Q: What does r²SCAN give for Zr3IrCu2 (Cmmm)?
A: The unit-cell volume is 210.1 Å³, the number of formula units Z is 2 and the volume per atom is 17.51 Å³.